Q: What does DFT (r2SCAN) give for Mo₂RuNb (F4̄3m)?
A: The conventional cell volume (16 atoms) is 250.5 Å³ and the volume per atom is 15.66 Å³.

Q: What does revTPSS give for RhAcH₆ (R3̄m)?
A: The conventional cell volume (hexagonal axes) is 235.0 Å³ and the number of formula units Z is 3.

Q: What does DFT (PBEsol) give for cubic Ti₃Sb?
A: The conventional cell volume (Z = 2) is 136.7 Å³ and the volume per atom is 17.09 Å³.

Q: What does DFT (r2SCAN) give for MgCu2-type V₂Zr?
A: The conventional cell volume (24 atoms) is 408.5 Å³.

Q: What does MS-B86bl give for NbLiSe₃ (R3c)?
A: The conventional cell volume (hexagonal axes, 30 atoms) is 684.6 Å³.

Task: estimate the DFT (r2SCAN) result for ScAgZnGa (F-43m).
Answer: conventional cell volume (16 atoms) 269.9 Å³

Task: estimate the DFT (r2SCAN) result for Ba3TeO6 (P21/c).
Answer: conventional cell volume (40 atoms) 661.6 Å³

Task: estimate the PBE+D3(BJ) result for NbWS2Se2 (P-6m2).
Answer: conventional cell volume 115.3 Å³, number of formula units Z 1 and volume per atom 19.22 Å³

Q: What does r2SCAN+D3(BJ) give for Sr₂GeO₄ (strontium orthogermanate) (P2₁/c)?
A: The conventional cell volume is 412.1 Å³ and the number of formula units Z is 4.

Q: What does DFT (r2SCAN) give for TiZn₄Mg₁₁S₁₆ (I4̄2m)?
A: The conventional cell volume (Z = 2) is 1405 Å³.

Task: estimate the hybrid DFT (HSE06) result for Th3P4 (I-43d).
Answer: conventional cell volume (Z = 4) 641.8 Å³

Task: estimate the PET-OMAD-S (machine-learned potential) result for Pb₅S₃Se₂ (R3̄m).
Answer: conventional cell volume (hexagonal axes, 30 atoms) 803.5 Å³

Task: estimate the MACE-MPA-0 (machine-learned potential) result for Au5Ni (P4/mmm).
Answer: conventional cell volume 101.2 Å³, number of formula units Z 1 and volume per atom 16.87 Å³

Q: What does PET-OMAD-S (machine-learned potential) give for WGe₂ (tungsten digermanide) (P6₂22)?
A: The conventional cell volume is 134.0 Å³, the number of atoms in the cell is 9 and the volume per atom is 14.89 Å³.

Task: estimate the DFT (r2SCAN) result for AlGa₄Sb₅ (Imm2).
Answer: conventional cell volume 580.0 Å³ and number of formula units Z 2

Q: What does r2SCAN+SOC give for ThSbSe (P4/nmm)?
A: The conventional cell volume (Z = 2) is 161.6 Å³.

Q: What does DFT (r2SCAN) give for Al₂BiLaO₆ (P3̄m1)?
A: The conventional cell volume is 131.9 Å³ and the number of formula units Z is 1.

Task: estimate the HSE06+D3(BJ) result for ZnSeSC₂O₆F₆ (R3).
Answer: conventional cell volume (hexagonal axes, Z = 3) 699.4 Å³ and volume per atom 13.71 Å³

Task: estimate the DFT-LDA result for Mg2PbSe2Te (Cmc21).
Answer: conventional cell volume (24 atoms) 738.5 Å³

Q: What does DFT (r2SCAN) give for In₂Cu₄TiSc (P4/mmm)?
A: The conventional cell volume is 123.7 Å³ and the number of formula units Z is 1.

Q: What does DFT (r2SCAN) give for GaBP₂ (P3m1)?
A: The conventional cell volume (Z = 1) is 63.14 Å³.

Q: What does Stillinger-Weber (force field) give for HgCdSeTe (R3m)?
A: The conventional cell volume (hexagonal axes) is 370.7 Å³, the number of formula units Z is 3 and the volume per atom is 30.89 Å³.

Q: What does r2SCAN+U give for CePb₂TlBr₈ (P2/m)?
A: The conventional cell volume (Z = 1) is 462.6 Å³.

Q: What does DFT (PBE) give for alpha-cadmium sulphate?
A: The conventional cell volume is 156.4 Å³ and the number of formula units Z is 2.